{"compound": "inverse Heusler Mn2RuSi", "method": "DFT-PBE", "remark": "doubtful; other calculations of this phase find no net moment", "magnetic moment per formula unit [μB]": 2.01}